hexagonal CoMn₂Ni [P6̄m2, hexagonal]; PBEsol+DMFT; electronic heat capacity coefficient γ 27.608 mJ/(mol K²)
MnSc7Br12 [R-3]; r²SCAN+rVV10; energy above hull 16 meV/atom; cohesive energy 4.14 eV/atom; states at Fermi level 0.31 per eV per atom; unenhanced Sommerfeld coefficient 14.4 mJ/(mol K²); density 4.21 g/cm³
tetragonal BLaPtRh₂ [P4/mmm, tetragonal]; DFT (r2SCAN); energy above hull 44 meV/atom; cohesive energy 6.14 eV/atom; states at Fermi level 0.13 per eV per atom; unenhanced Sommerfeld coefficient 1.50 mJ/(mol K²); density 11.52 g/cm³; formation energy with spin-orbit coupling -0.786 eV/atom
SrCo2P4 [I4/mmm]; DFT (r2SCAN); energy above hull 57 meV/atom; cohesive energy 4.22 eV/atom; states at Fermi level 0.44 per eV per atom; unenhanced Sommerfeld coefficient 7.28 mJ/(mol K²); density 4.74 g/cm³
cubic GaMgNi₂ [Fm3̄m, cubic]; PBEsol+DMFT; electronic heat capacity coefficient γ 6.308 mJ/(mol K²)
orthorhombic BNbW [Cmcm, orthorhombic]; DFT (r2SCAN); energy above hull 18 meV/atom; cohesive energy 7.42 eV/atom; states at Fermi level 0.30 per eV per atom; unenhanced Sommerfeld coefficient 2.10 mJ/(mol K²); density 12.33 g/cm³; formation energy with spin-orbit coupling -0.548 eV/atom
orthorhombic CoGaS [Pmn2₁, orthorhombic], on the lattice of IrGaS; PBEsol+DMFT; electronic heat capacity coefficient γ 7.917 mJ/(mol K²)
rhombohedral Fe₆GeMn₆Si₃ [R3̄m, rhombohedral]; DFT (r2SCAN); energy above hull 87 meV/atom; cohesive energy 4.23 eV/atom; states at Fermi level 0.44 per eV per atom; unenhanced Sommerfeld coefficient 16.5 mJ/(mol K²); density 7.53 g/cm³
orthorhombic Co₃CuNb₂ [Ama2, orthorhombic]; PBEsol+DMFT; electronic heat capacity coefficient γ 35.778 mJ/(mol K²)
monoclinic Os₄Se₅Te₃ [Pm, monoclinic]; r²SCAN+rVV10, harmonic, at constant volume; harmonic heat capacity at 298 K by r2SCAN 280 J/(mol K)
tetragonal InNb₂Ti [P4₂/mmc, tetragonal]; PBEsol+DMFT; electronic heat capacity coefficient γ 15.580 mJ/(mol K²)
orthorhombic GeLa₂Si₃ [Pmm2, orthorhombic]; DFT (r2SCAN); energy above hull 51 meV/atom; cohesive energy 4.96 eV/atom; states at Fermi level 0.60 per eV per atom; unenhanced Sommerfeld coefficient 8.46 mJ/(mol K²); density 5.38 g/cm³
Na2Ti2As2O [I4/mmm]; DFT (r2SCAN); isochoric heat capacity (50 K) 37.1 J/(mol K); isochoric heat capacity (100 K) 97.3 J/(mol K); isochoric heat capacity (200 K) 142.8 J/(mol K); isochoric heat capacity (298 K) 157.5 J/(mol K); isochoric heat capacity (600 K) 170.1 J/(mol K); isochoric heat capacity (1000 K) 172.9 J/(mol K)
triclinic Mn₂Se₄W [P1, triclinic]; DFT (r2SCAN); vibrational entropy (50 K) 27.3 J/(mol K); vibrational entropy (100 K) 84.7 J/(mol K); vibrational entropy (200 K) 179.2 J/(mol K); vibrational entropy (298 K) 242.9 J/(mol K); vibrational entropy (600 K) 361.2 J/(mol K); vibrational entropy (1000 K) 449.4 J/(mol K)
Cu2InGeTe4 [I-42m]; r²SCAN+rVV10; energy above hull 75 meV/atom; cohesive energy 3.27 eV/atom; states at Fermi level 0.48 per eV per atom; unenhanced Sommerfeld coefficient 8.96 mJ/(mol K²); density 5.84 g/cm³; formation energy with spin-orbit coupling -0.136 eV/atom
Sr2Pd2Sb [C2/c]; r²SCAN+rVV10; energy above hull 57 meV/atom; cohesive energy 3.98 eV/atom; states at Fermi level 0.40 per eV per atom; unenhanced Sommerfeld coefficient 4.75 mJ/(mol K²); density 6.86 g/cm³; formation energy with spin-orbit coupling -0.860 eV/atom
monoclinic Pd₅Si₂ [C2/c, monoclinic]; DFT (r2SCAN); energy above hull 40 meV/atom; cohesive energy 4.86 eV/atom; states at Fermi level 0.31 per eV per atom; unenhanced Sommerfeld coefficient 5.04 mJ/(mol K²); density 9.49 g/cm³
rhombohedral HfMn₄V [R3m, rhombohedral]; DFT (r2SCAN); energy above hull 140 meV/atom; cohesive energy 4.03 eV/atom; states at Fermi level 0.75 per eV per atom; unenhanced Sommerfeld coefficient 10.56 mJ/(mol K²); density 8.37 g/cm³; formation energy with spin-orbit coupling -0.038 eV/atom
Ca2CoCu3Ge4 [P-4m2]; DFT (r2SCAN); energy above hull 50 meV/atom; cohesive energy 3.97 eV/atom; states at Fermi level 0.37 per eV per atom; unenhanced Sommerfeld coefficient 8.8 mJ/(mol K²); density 6.02 g/cm³
tetragonal AsNb₂Ti [I4̄, tetragonal]; PBEsol+DMFT; electronic heat capacity coefficient γ 7.812 mJ/(mol K²)
HfTaMo [Imma]; DFT (r2SCAN); energy above hull 13 meV/atom; cohesive energy 6.77 eV/atom; states at Fermi level 0.98 per eV per atom; unenhanced Sommerfeld coefficient 6.96 mJ/(mol K²); density 13.38 g/cm³; formation energy with spin-orbit coupling -0.123 eV/atom
ScZrCu10 [Pmmm]; DFT (r2SCAN); energy above hull 55 meV/atom; cohesive energy 4.15 eV/atom; states at Fermi level 0.73 per eV per atom; unenhanced Sommerfeld coefficient 20.6 mJ/(mol K²); density 7.83 g/cm³
Ta7Cr6 [R-3m]; PBEsol+DMFT; electronic heat capacity coefficient γ 34.37 mJ/(mol K²)
Ge–Sb–Te–Se glass (19 at.% Ge, 28 at.% Sb, 32 at.% Te and 21 at.% Se); r²SCAN+rVV10 (remark: a learned potential made the glass); vibrational entropy at 300 K 5.58 k_B per atom; zero-point energy 20.5 meV/atom
tetragonal Cu₄In₂MnTi [P4/mmm, tetragonal]; DFT (r2SCAN); energy above hull 26 meV/atom; cohesive energy 3.64 eV/atom; states at Fermi level 0.40 per eV per atom; unenhanced Sommerfeld coefficient 7.44 mJ/(mol K²); density 8.21 g/cm³
rhombohedral Pd₃Y₄ [R3̄m, rhombohedral]; DFT (r2SCAN); energy above hull 73 meV/atom; cohesive energy 4.83 eV/atom; states at Fermi level 0.69 per eV per atom; unenhanced Sommerfeld coefficient 11.34 mJ/(mol K²); density 6.67 g/cm³
beta-PdSnYb; DFT (r2SCAN); energy above hull 0.0 meV/atom; cohesive energy 4.02 eV/atom; states at Fermi level 0.91 per eV per atom; unenhanced Sommerfeld coefficient 6.42 mJ/(mol K²); density 10.01 g/cm³; formation energy with spin-orbit coupling -0.906 eV/atom
orthorhombic BiCsSn [Pnma, orthorhombic]; r²SCAN, harmonic; ratio of the lowest phonon gap's upper edge to its lower (1 if there is no gap) by r2SCAN 1.4; zero-point energy by r2SCAN 12.6 meV per atom; vibrational entropy at 298 K by r2SCAN 177.6 J/(mol K)
monoclinic BS₅Ta₄ [C2/m, monoclinic]; r²SCAN+rVV10, harmonic, at constant volume; harmonic heat capacity at 298 K by r2SCAN 212 J/(mol K)
orthorhombic Co₂S [Cmcm, orthorhombic], at 2 GPa; PBEsol+DMFT; electronic heat capacity coefficient γ 7.878 mJ/(mol K²)
tetragonal Ag₅O₄PTe [P4/nmm, tetragonal]; DFT (r2SCAN); isochoric heat capacity (50 K) 102 J/(mol K); isochoric heat capacity (100 K) 158 J/(mol K); isochoric heat capacity (200 K) 204 J/(mol K); isochoric heat capacity (298 K) 227 J/(mol K); isochoric heat capacity (600 K) 256 J/(mol K); isochoric heat capacity (1000 K) 267 J/(mol K)
orthorhombic FePt₂V [Pmmn, orthorhombic]; DFT (r2SCAN); energy above hull 0.0 meV/atom; cohesive energy 5.72 eV/atom; states at Fermi level 0.45 per eV per atom; unenhanced Sommerfeld coefficient 4.24 mJ/(mol K²); density 14.68 g/cm³; formation energy with spin-orbit coupling -0.539 eV/atom